Formula	Space group	Theory	Image contrast of the mask's dense lines [%]	two-pitch best-focus delta of the mask [nm]
Ti4Co3	R-3	Meep, on r2SCAN	92.0	14.0